Compound; Symmetry; Method; Result
Sr2Pd3ZnGa4; P-4m2; r2SCAN meta-GGA; "Pd 4d orbital occupancy per atom 9.4; band center ε_4d − E_F of occupied Pd states -3.37 eV; Zn 3d orbital occupancy per atom 9.9; band center ε_3d − E_F of occupied Zn states -7.53 eV; Ga 4s orbital occupancy per atom 1.4; band center ε_4s − E_F of occupied Ga states -6.35 eV"
Y3PdGa3Si2; P-62m, hexagonal; r2SCAN meta-GGA; "Ga 4p orbital occupancy per atom 2.2; band center ε_4p − E_F of occupied Ga states -3.61 eV; Si 3p orbital occupancy per atom 2.9; band center ε_3p − E_F of occupied Si states -3.16 eV"
Rb2VBr4; I4/mmm, tetragonal; r²SCAN+U+rVV10; "Rb 4p orbital occupancy per atom 6.0; DOS-weighted average of E − E_VBM over occupied Rb 4p states -10.41 eV; V 3d orbital occupancy per atom 3.7; DOS-weighted average of E − E_VBM over occupied V 3d states -0.88 eV; Br 4p orbital occupancy per atom 5.6; DOS-weighted average of E − E_VBM over occupied Br 4p states -2.50 eV"
TlPdIO6; P312, trigonal; r2SCAN meta-GGA; "I 5p orbital occupancy per atom 1.5; DOS-weighted average of E − E_VBM over occupied I 5p states -6.53 eV; O 2p orbital occupancy per atom 4.8; DOS-weighted average of E − E_VBM over occupied O 2p states -3.05 eV"
AgCuFeO4; C2/m, monoclinic; r²SCAN+U; "Ag 4d orbital occupancy per atom 9.6; DOS-weighted average of E − E_VBM over occupied Ag 4d states -2.46 eV; Cu 3d orbital occupancy per atom 9.1; DOS-weighted average of E − E_VBM over occupied Cu 3d states -4.42 eV; Fe 3d orbital occupancy per atom 5.7; DOS-weighted average of E − E_VBM over occupied Fe 3d states -6.15 eV"
tricesium antimonide; P63/mmc, hexagonal; r²SCAN+rVV10; "Cs 5p orbital occupancy per atom 6.0; DOS-weighted average of E − E_VBM over occupied Cs 5p states -10.01 eV; Sb 5s orbital occupancy per atom 1.8; DOS-weighted average of E − E_VBM over occupied Sb 5s states -7.20 eV; Sb 5p orbital occupancy per atom 4.8; DOS-weighted average of E − E_VBM over occupied Sb 5p states -0.43 eV"
Nb10Ge7; P-3m1, trigonal; r2SCAN meta-GGA; "Nb 4d orbital occupancy per atom 4.3; band center ε_4d − E_F of occupied Nb states -2.70 eV; Ge 4s orbital occupancy per atom 1.2; band center ε_4s − E_F of occupied Ge states -9.75 eV; Ge 4p orbital occupancy per atom 2.8; band center ε_4p − E_F of occupied Ge states -3.80 eV"
CrIr5P; P4/mmm, tetragonal; r2SCAN meta-GGA; "Cr 3d orbital occupancy per atom 5.0; band center ε_3d − E_F of occupied Cr states -2.65 eV; Ir 5d orbital occupancy per atom 7.9; band center ε_5d − E_F of occupied Ir states -3.61 eV; P 3p orbital occupancy per atom 3.5; band center ε_3p − E_F of occupied P states -6.56 eV"
YAg2Zn4; I4/mmm, tetragonal; r2SCAN meta-GGA; "Y 4d orbital occupancy per atom 2.8; band center ε_4d − E_F of occupied Y states -2.39 eV; Ag 4d orbital occupancy per atom 9.8; band center ε_4d − E_F of occupied Ag states -5.23 eV; Zn 3d orbital occupancy per atom 10; band center ε_3d − E_F of occupied Zn states -7.71 eV"
K2HgThI6; R3, rhombohedral; r²SCAN+rVV10; "K 3p orbital occupancy per atom 6.0; DOS-weighted average of E − E_VBM over occupied K 3p states -13.12 eV; Hg 5d orbital occupancy per atom 10; DOS-weighted average of E − E_VBM over occupied Hg 5d states -4.26 eV; Th 6d orbital occupancy per atom 2.3; Th 5f orbital occupancy per atom 0.6"
MgPtAsO6; P-31c, trigonal; r2SCAN meta-GGA; "Pt 5d orbital occupancy per atom 7.4; band center ε_5d − E_F of occupied Pt states -4.26 eV; As 4s orbital occupancy per atom 0.7; band center ε_4s − E_F of occupied As states -9.74 eV; As 4p orbital occupancy per atom 1.1; band center ε_4p − E_F of occupied As states -6.16 eV"
La2Pt3As; Fmmm, orthorhombic; r2SCAN meta-GGA; "La 5d orbital occupancy per atom 1.9; band center ε_5d − E_F of occupied La states -3.11 eV; La 4f orbital occupancy per atom 0.2; band center ε_4f − E_F of occupied La states -2.26 eV; Pt 5d orbital occupancy per atom 9.0; band center ε_5d − E_F of occupied Pt states -3.41 eV"
SnSiTe3; C2/m, monoclinic; r²SCAN+rVV10; "Te 5p orbital occupancy per atom 4.2; DOS-weighted average of E − E_VBM over occupied Te 5p states -2.88 eV"
Ag3GeO4; P-43n, cubic; r2SCAN meta-GGA; "Ag 4d orbital occupancy per atom 9.7; band center ε_4d − E_F of occupied Ag states -2.81 eV; Ge 4s orbital occupancy per atom 0.5; band center ε_4s − E_F of occupied Ge states -8.07 eV; Ge 4p orbital occupancy per atom 1.0; band center ε_4p − E_F of occupied Ge states -5.22 eV"
Sc2Pt2InGa3; Cm; r2SCAN meta-GGA; "Sc 3d orbital occupancy per atom 1.8; band center ε_3d − E_F of occupied Sc states -2.09 eV; Pt 5d orbital occupancy per atom 8.9; band center ε_5d − E_F of occupied Pt states -3.86 eV; In 5s orbital occupancy per atom 1.1; band center ε_5s − E_F of occupied In states -6.31 eV"
ScZrIrPd; F-43m, cubic; r2SCAN meta-GGA; "Sc 3d orbital occupancy per atom 1.8; band center ε_3d − E_F of occupied Sc states -2.89 eV; Zr 4d orbital occupancy per atom 3.0; band center ε_4d − E_F of occupied Zr states -3.05 eV; Ir 5d orbital occupancy per atom 8.0; band center ε_5d − E_F of occupied Ir states -3.29 eV"